Simulation summary

1. tetragonal CsRb2OsO4 in I-4m2, No. 119: r²SCAN unit cell volume 339.4 Å³, number of atoms in the cell 16